Calculated properties

DFT (PBEsol) predicts that wurtzite CdTe (P6$_{3}$mc, hexagonal) has a cell volume (Z = 2) of 135.5 Å³ and a volume per atom of 33.87 Å³.
SCAN gives tetragonal Mn2B (I4/mcm) a cell volume of 109.9 Å³ and a number of atoms in the cell of 12.
rev-vdW-DF2 gives GeSi6C3 (R3m) (remark: doubtful: the cells may differ in a second way, such as a distortion that only some of them made, so their differences needn't come from the stated change) a cell volume (hexagonal axes, 30 atoms) of 424.7 Å³.
PBEsol, at 300 K with vibrations, on the crystal relaxed again in that predicts that B2 CsI has a cell volume (2 atoms) of 96.10 Å³.
DFT-LDA predicts that defect chalcopyrite CdGa2S4 (I-4) has a cell volume (14 atoms) of 298.2 Å³.
DFT (PBE) predicts that Ge$_{5}$STe$_{4}$ (Cm, monoclinic) has a cell volume of 531.3 Å³ and a number of formula units Z of 2.
DFT (PBEsol) gives AsHgI$_{3}$Zn$_{2}$ (Pm, monoclinic) a cell volume of 234.1 Å³, a number of atoms in the cell of 7 and a volume per atom of 33.45 Å³.
DFT (PBEsol) gives GdNiSb (F$\bar{4}$3m, cubic) a cell volume (12 atoms) of 251.2 Å³ and a volume per atom of 20.94 Å³.
optB88-vdW gives Ca$_{4}$GeSe$_{5}$ (I4, tetragonal) a cell volume (20 atoms) of 520.3 Å³ and a volume per atom of 26.01 Å³.
MACE-MPA-0 (machine-learned potential) gives Pb$_{3}$S$_{2}$Se (P$\bar{3}$m1, trigonal) a cell volume of 169.5 Å³, a number of formula units Z of 1 and a volume per atom of 28.25 Å³.
r2SCAN meta-GGA predicts that In$_{2}$O$_{5}$Pb (Cmcm, orthorhombic) has a cell volume (Z = 4) of 479.0 Å³.
WC predicts that BiF$_{6}$Li (R$\bar{3}$, rhombohedral) has a cell volume (hexagonal axes, 24 atoms) of 348.3 Å³.
DFT (PBEsol) predicts that CoNiSi$_{2}$ (Pmn2$_{1}$, orthorhombic) has a cell volume of 92.77 Å³, a number of formula units Z of 2 and a volume per atom of 11.60 Å³.
r2SCAN meta-GGA predicts that WO3 (P4/nmm) has a cell volume (8 atoms) of 111.5 Å³.
DFT (PBEsol) predicts that CuAu-ordered GaInP$_{2}$ (P$\bar{4}$m2, tetragonal) has a cell volume of 90.52 Å³ and a number of formula units Z of 1.
DFT (PBEsol) predicts that Ta2TiCo9 (R3m) has a cell volume (hexagonal axes, 36 atoms) of 408.9 Å³.